Simulation summary

Crystal	Space group	Theory	Result
Sn3SiO8	Cmmm	MACE-MPA-0 (machine-learned potential)	conventional cell volume 271.4 Å³; number of atoms in the cell 24
Mg2FeH6	Fm-3m	GGA-PBEsol	conventional cell volume 254.4 Å³; number of atoms in the cell 36; volume per atom 7.066 Å³
CdZnTe2	Aem2	PET-OMat-S (machine-learned potential)	conventional cell volume (32 atoms) 1049 Å³
LiGeB6	Cmce	GGA-PBEsol	conventional cell volume (Z = 8) 574.1 Å³; volume per atom 8.970 Å³
Zr3TiV8N4	I4mm	SG4	conventional cell volume 399.4 Å³; number of atoms in the cell 32
SrPtAl3	I4mm	HSE	conventional cell volume (Z = 2) 208.1 Å³
CaZn2GaAl	C2	r²SCAN	conventional cell volume (Z = 2) 188.7 Å³
CdZnSe2	P3m1	DFT-LDA	conventional cell volume 96.99 Å³; number of atoms in the cell 4